Calculated properties

At the DFT (PBE) level, AsGaInP (R3m, rhombohedral) shows a volume of the unit cell (hexagonal axes) of 307.2 Å³ and a number of formula units Z of 3.